First-principles data

crystal	symmetry	case	method	remark	result
PtCu2Al	I-4m2	-	SevenNet-l3i5 (machine-learned potential)	without LO-TO splitting	highest optical phonon frequency at Γ 259 cm⁻¹
t-zirconium(IV) oxide	-	Sc dopant on a Zr site, in the growth that favours it most	r2SCAN with HSE06 band edges	-	energy of defect formation with the Fermi level at the gap centre 0.03 eV
Ta6C2N	P-31m	partner: Cu(111)	DFT-r2SCAN	-	W_adh with Cu(111) (DFT, r²SCAN) 4.00 J/m²
Mn2PdCuSb2	R3m	-	DFT-r2SCAN	-	N(E_F) with SOC 0.19 per eV per atom
KZnAs	P63/mmc	-	r2SCAN+rVV10	-	band gap pressure coefficient 110 meV/GPa; calculated V(dE_g/dV) -3.67 eV; calculated a_V (lowest direct gap) -3.67 eV; K 33.3 GPa
trigonal BaSi2	P-3m1	+0.75% biaxial strain in the (10-10) plane	SOGGA	-	electronic DOS in a window of about ±0.2 eV centered on the Fermi energy 0.391 states/eV per atom; average Fermi velocity 5.906 10⁵ m/s; energy difference ΔE with respect to the unstrained lattice 1.009 meV atom⁻¹; half-trace of the in-plane stress tensor (compression negative) 0.836 GPa
TiW	P4/nmm	-	DFT-r2SCAN	-	R(450 nm) 51 %; R(550 nm) 55 %; R(633 nm) 56 %; R(650 nm) 56 %
Co2AgCuAl6	P3m1	at 12 GPa	DFT (LDA)	-	electronic DOS in a window of about ±0.2 eV centered on the Fermi energy 0.336 states/eV per atom